Calculated properties

* tetragonal CsKTe (space group P4/nmm, No. 129): r2SCAN+rVV10 energy above hull 24 meV/atom, cohesive energy 2.65 eV/atom, density 3.59 g/cm³, formation energy with spin-orbit coupling -1.242 eV/atom
* rhombohedral Na$_{3}$In$_{3}$GeI$_{8}$ (space group R$\bar{3}$m, No. 166): r2SCAN+rVV10 energy above hull 88 meV/atom, cohesive energy 2.61 eV/atom, density 4.33 g/cm³, formation energy with spin-orbit coupling -0.793 eV/atom
* hexagonal La$_{7}$Y (space group P$\bar{6}$m2, No. 187): DFT-r2SCAN energy above hull 26 meV/atom, cohesive energy 3.93 eV/atom, density 5.80 g/cm³
* monoclinic Tl$_{2}$SmHoS$_{4}$ (space group P2/m, No. 10): r2SCAN+rVV10 (remark: 4f levels left out) energy above hull 3 meV/atom, density 6.78 g/cm³, formation energy with spin-orbit coupling -1.685 eV/atom
* orthorhombic CaLaFe$_{2}$O$_{6}$ (space group Pmn2$_{1}$, No. 31): DFT-r2SCAN energy above hull 5 meV/atom, cohesive energy 5.77 eV/atom, density 5.64 g/cm³
* rhombohedral Y$_{3}$In$_{3}$PaSe$_{8}$ (space group R$\bar{3}$m, No. 166): r2SCAN+rVV10 energy above hull 48 meV/atom, cohesive energy 4.80 eV/atom, density 5.44 g/cm³, formation energy with spin-orbit coupling -1.502 eV/atom
* alpha-LiUO2(PO4) (space group P-1): DFT-r2SCAN energy above hull 5 meV/atom, cohesive energy 5.91 eV/atom, density 5.22 g/cm³, formation energy with spin-orbit coupling -2.866 eV/atom
* orthorhombic BaSr$_{3}$Sn$_{2}$ (space group Pmc2$_{1}$, No. 26): DFT-r2SCAN energy above hull 4 meV/atom, cohesive energy 3.09 eV/atom, density 4.41 g/cm³, formation energy with spin-orbit coupling -0.770 eV/atom
* triclinic C$_{19}$H$_{11}$Cl$_{2}$N$_{3}$O$_{2}$S (space group P$\bar{1}$, No. 2): r2SCAN+rVV10 energy above hull 304 meV/atom, cohesive energy 5.29 eV/atom, density 1.65 g/cm³
* orthorhombic ZnVO$_{3}$ (space group Cmcm, No. 63): r2SCAN+U energy above hull 5 meV/atom, density 3.92 g/cm³
* low-temperature chromium triiodide: r2SCAN+U+rVV10 energy above hull 0.0 meV/atom, density 5.23 g/cm³, formation energy with spin-orbit coupling -0.554 eV/atom [lab value: formation enthalpy = -205 kJ/mol (trigonal); CrI3 (hexagonal): density = 5.32 g/cm³]
* Zn2AlAsO6 (space group C2/c): DFT-r2SCAN energy above hull 41 meV/atom, cohesive energy 4.61 eV/atom, density 5.39 g/cm³
* rhombohedral SrSnS$_{3}$ (space group R$\bar{3}$, No. 148): r2SCAN+rVV10 energy above hull 99 meV/atom, cohesive energy 4.17 eV/atom, density 3.92 g/cm³, formation energy with spin-orbit coupling -1.237 eV/atom
* trigonal Sn$_{2}$I$_{3}$Br (space group P$\bar{3}$m1, No. 164): r2SCAN+rVV10 energy above hull 25 meV/atom, cohesive energy 2.71 eV/atom, density 4.92 g/cm³, formation energy with spin-orbit coupling -0.564 eV/atom
* trigonal Sr$_{3}$MnSi$_{2}$O$_{8}$ (space group P$\bar{3}$m1, No. 164): r2SCAN+U energy above hull 15 meV/atom, density 4.52 g/cm³
* wurtzite-derived magnesium germanium nitride: DFT-r2SCAN energy above hull 0.0 meV/atom, cohesive energy 4.53 eV/atom, density 4.42 g/cm³ [lab value: density = 4.41 g/cm³ (X-ray density, X-ray powder diffraction)]
* ordered Cs0.5Rb0.5GdTe2 (space group No. 187): r2SCAN+rVV10 energy above hull 1 meV/atom, cohesive energy 4.16 eV/atom, density 5.64 g/cm³, formation energy with spin-orbit coupling -1.633 eV/atom
* half-Heusler ScPdSb (space group F$\bar{4}$3m, No. 216): DFT-r2SCAN energy above hull 0.0 meV/atom, cohesive energy 4.70 eV/atom, density 7.11 g/cm³, formation energy with spin-orbit coupling -1.137 eV/atom
* trigonal LaInTeO$_{6}$ (space group P$\bar{3}$1c, No. 163): DFT-r2SCAN energy above hull 11 meV/atom, cohesive energy 5.00 eV/atom, density 6.11 g/cm³, formation energy with spin-orbit coupling -2.142 eV/atom
* CsK2InBr4 (space group P2/m): r2SCAN+rVV10 energy above hull 53 meV/atom, cohesive energy 3.04 eV/atom, density 3.53 g/cm³
* C6H18N2O10Te2V2 (space group P21/c): r2SCAN+U+rVV10 energy above hull 162 meV/atom, density 2.83 g/cm³, formation energy with spin-orbit coupling -0.791 eV/atom
* K2BeTe2 (space group Ibam): r2SCAN+rVV10 energy above hull 0.0 meV/atom, cohesive energy 3.11 eV/atom, density 3.52 g/cm³, formation energy with spin-orbit coupling -0.959 eV/atom
* triclinic C$_{13}$H$_{14}$N$_{6}$O$_{2}$ (space group P$\bar{1}$, No. 2): r2SCAN+rVV10 energy above hull 248 meV/atom, cohesive energy 4.88 eV/atom, density 1.50 g/cm³
* Ra2CuScO4 (space group P4/mmm): DFT-r2SCAN energy above hull 0.0 meV/atom, cohesive energy 5.48 eV/atom, density 7.36 g/cm³, formation energy with spin-orbit coupling -2.708 eV/atom